Calculated properties

K2PbSiO4 (Pmmm, No. 47)
functional: PBE+D3(BJ)
cell volume V (Z = 1): 120.5 Å³

BiCu(CO3)2 (P2_1, No. 4)
functional: r²SCAN
cell volume V: 256.2 Å³
number of formula units Z: 2
volume per atom: 12.81 Å³

Hf4SiC5 (R3m, No. 160)
functional: r2SCAN+rVV10
cell volume V (hexagonal axes, Z = 3): 436.5 Å³
volume per atom: 14.55 Å³

C8H6N2O2Se4 (P-1, No. 2)
functional: r2SCAN+D3(BJ)
cell volume V (22 atoms): 287.2 Å³

TaCu2Al3 (P4mm)
functional: MACE-MPA-0 (machine-learned potential)
cell volume V: 87.51 Å³
number of atoms in the cell: 6

Tl4CdI6 (P4/mnc, No. 128)
functional: revPBE+D3
cell volume V (22 atoms): 804.5 Å³

ZrTe (P-6m2)
functional: r²SCAN
cell volume V (2 atoms): 48.52 Å³

W3Mo5 (Fmmm, No. 69)
functional: PET-MAD-S 1.6 (machine-learned potential)
cell volume V: 507.9 Å³
number of atoms in the cell: 32
volume per atom: 15.87 Å³